Simulation summary

* Cr4Mn2SeTe7 [No. 160]: r2SCAN meta-GGA unit cell volume (hexagonal axes) 1116 Å³, number of formula units Z 3
* MgNb3Ru4 [Im-3m]: r2SCAN meta-GGA unit cell volume 246.6 Å³, number of formula units Z 2
* Mg2P2Sn [No. 164]: r2SCAN meta-GGA unit cell volume 109.6 Å³, number of formula units Z 1
* AgNi2Sn [No. 123]: DFT (PBEsol) volume of the conventional unit cell 56.65 Å³, number of formula units Z 1
* Ge3Si5 [No. 6]: GFN1-xTB (tight binding) unit cell volume 182.8 Å³, number of atoms in the cell 8
* Mg14SiZn [No. 187]: r2SCAN meta-GGA volume of the unit cell (16 atoms) 337.6 Å³
* B4YZr [No. 71]: r2SCAN meta-GGA unit-cell volume 133.8 Å³, number of atoms in the cell 12, volume per atom 11.15 Å³
* Mg6Ge2Si [Immm]: r2SCAN meta-GGA unit cell volume (18 atoms) 383.4 Å³, volume per atom 21.30 Å³
* HfZr4Au [P4/mmm]: SevenNet-0 (machine-learned potential) (remark: doubtful: it relaxed to a cell whose proportions differ from the given one's by over 8%) volume of the unit cell 132.1 Å³, number of atoms in the cell 6, volume per atom 22.01 Å³
* Al3Cu2 [No. 164]: rSCAN conventional cell volume 72.46 Å³, number of formula units Z 1
* AlIn2P3 [No. 139]: DFT-LDA unit-cell volume 224.2 Å³, number of atoms in the cell 12
* C2N4Si [No. 224]: PBEsol+D3(BJ) cell volume 295.5 Å³, number of formula units Z 2, volume per atom 21.11 Å³
* RbPbSbBr2Cl4 [C2]: vdW-DF3-opt1 unit-cell volume (18 atoms) 628.3 Å³, volume per atom 34.91 Å³
* Pb2ZrSnO6 [Amm2]: PET-OMAD-S+D3(BJ) (machine-learned potential) unit-cell volume 275.1 Å³, number of formula units Z 2
* potassium tetrafluoroaluminate [No. 62]: r2SCAN meta-GGA volume of the unit cell (Z = 8) 711.4 Å³, volume per atom 14.82 Å³
* CaRe2Si2 [No. 74]: r2SCAN meta-GGA cell volume V 358.8 Å³, number of atoms in the cell 20
* BaLi2SiTe4 [No. 121]: DFT (PBEsol) unit cell volume 485.4 Å³, number of atoms in the cell 16, volume per atom 30.34 Å³
* zircon-type yttrium orthovanadate: r2SCAN+U conventional cell volume 319.4 Å³, number of formula units Z 4
* La3Sn5 [No. 63]: r2SCAN meta-GGA unit cell volume 940.8 Å³, number of formula units Z 4
* N3Si2Ti4 [No. 194]: r2SCAN meta-GGA cell volume V 207.7 Å³, number of formula units Z 2
* Lu3InC [Pm-3m]: SCAN volume of the conventional unit cell (Z = 1) 106.1 Å³
* Ba3GaN4Ti [No. 1]: r2SCAN meta-GGA unit-cell volume (Z = 2) 349.0 Å³, volume per atom 19.39 Å³
* Ag2AsO8PSr2 [No. 38]: r2SCAN meta-GGA volume of the unit cell (28 atoms) 409.6 Å³
* CoNiSi2 [No. 123]: PET-OMat-S (machine-learned potential) unit cell volume 43.78 Å³, number of atoms in the cell 4, volume per atom 10.95 Å³